r2SCAN gives orthorhombic CaO3V a cell volume of 214.3 Å³ and a number of atoms in the cell of 20. r²SCAN+rVV10 gives triclinic C45H27EuO6 (space group P1) a cell volume V of 808.2 Å³ and a number of formula units Z of 1. PBEsol gives orthorhombic AgCu2FePd5 (space group Fmm2) a conventional cell volume (Z = 4) of 497.2 Å³. r2SCAN gives orthorhombic B4Mn2W (space group Immm) a unit cell volume of 119.4 Å³, a number of formula units Z of 2 and a volume per atom of 8.530 Å³. r2SCAN predicts that monoclinic In4N3P (space group Cm) has a unit-cell volume of 570.8 Å³ and a number of formula units Z of 4. r2SCAN gives tetragonal vanadium pentoxide (space group I4_1) a cell volume V (Z = 4) of 654.1 Å³ and a volume per atom of 23.36 Å³. LDA gives hexagonal CuSbSr (space group P-6m2) a volume of the unit cell (Z = 1) of 73.63 Å³. r²SCAN+U gives orthorhombic FeO3Sc (space group Pnma) a unit cell volume (20 atoms) of 206.2 Å³.